Simulation summary

Q: What does PET-MAD-S 1.6+D3(BJ) (machine-learned potential) give for AlVO4 [I41/amd]?
A: The lowest zone-center optical phonon frequency (negative if imaginary) is 156.7 1/cm.

Q: What does PET-OMat-S (machine-learned potential) give for NiSn [P63/mmc] (on the lattice of IrSn)?
A: The lowest zone-center optical phonon frequency (negative if imaginary) is 96.69 1/cm.

Task: estimate the PET-OMat-S (machine-learned potential) result for VWIrAu [Pmmm].
Answer: lowest zone-center optical phonon frequency (negative if imaginary) 66.25 1/cm

Task: estimate the DFT-r2SCAN result for ZrAuAg4 [P6/mmm] (on the lattice of ZrAuZn4).
Answer: lowest zone-center optical phonon frequency (negative if imaginary) -86.46 1/cm

Task: estimate the DFT-r2SCAN result for GeSi2 [I41/amd] (+2% uniaxial strain parallel to [100]).
Answer: lowest zone-center optical phonon frequency (negative if imaginary) 100.7 1/cm, average κL at room temperature 67.65 W/(m·K), lattice thermal conductivity perpendicular to the c axis at room temperature 78.19 W/(m·K) and Tr(κL)/3 at room temperature with zero isotopic mass variance 79.67 W/(m·K)

Q: What does PET-MAD-S 1.6 (machine-learned potential) give for Zn2GaPN4 [I-4] (+3% biaxial strain in the (001) plane)?
A: The lowest zone-center optical phonon frequency (negative if imaginary) is 173.7 1/cm.

Task: estimate the SevenNet-0+D3(BJ) (machine-learned potential) result for ScSb2Se2S2Br [C2/m].
Answer: lowest zone-center optical phonon frequency (negative if imaginary) 39.54 1/cm

Q: What does DFT-r2SCAN give for ScBiS [P4/nmm] (remark: doubtful)?
A: The lowest zone-center optical phonon frequency (negative if imaginary) is -109.7 1/cm.

Q: What does DFT-HSE06 give for InAu2Sb [Pm] (-1.5% uniaxial strain parallel to [010]) (remark: doubtful: it relaxed to a cell whose proportions differ from the given one's by over 8%)?
A: The lowest zone-center optical phonon frequency (negative if imaginary) is 42.74 1/cm.

Q: What does DFT-PBEsol give for orthorhombic perovskite KNbO3 (-2.4% (001) biaxial strain)?
A: The lowest zone-center optical phonon frequency (negative if imaginary) is 175.9 1/cm, the orientationally averaged electronic relative permittivity εr,∞ is 5.413 and the zero-frequency electronic refractive index (directional average) is 2.327.
When unstrained KNbO3 (Amm2) is measured, the electronic permittivity is 4.5 (single crystal, at 1060 nm, square of refractive index at 1.06 um) and the refractive index is 2.2912 (single crystal, at 600 nm).

Task: estimate the r²SCAN+D3(BJ) result for BiSbTe5 [Cm] (-3% uniaxial strain along [010], other dimensions held).
Answer: lowest zone-center optical phonon frequency (negative if imaginary) 34.06 1/cm

Task: estimate the MACE-MPA-0 (machine-learned potential) result for LaPdGe2Si [I4mm] (+2% (100) biaxial strain).
Answer: lowest zone-center optical phonon frequency (negative if imaginary) 82.74 1/cm

Task: estimate the DFT-r2SCAN result for Cs2KRbSe2 [P-4m2] (cell parameters taken from Cs2KRbTe2).
Answer: lowest zone-center optical phonon frequency (negative if imaginary) 14.41 1/cm, orientationally averaged electronic relative permittivity εr,∞ 3.082 and zero-frequency electronic refractive index (directional average) 1.756

Q: What does PET-OMat-S (machine-learned potential) give for Ti8C2N3 [C2/m]?
A: The lowest zone-center optical phonon frequency (negative if imaginary) is 214.6 1/cm.

Q: What does PET-MAD-S 1.6 (machine-learned potential) give for TlCdRhF6 [P312]?
A: The lowest zone-center optical phonon frequency (negative if imaginary) is 48.80 1/cm.

Q: What does DFT-r2SCAN give for BaMgAl [I4/mmm] (+2% axial strain along [110] at fixed cross-section)?
A: The lowest zone-center optical phonon frequency (negative if imaginary) is 67.03 1/cm.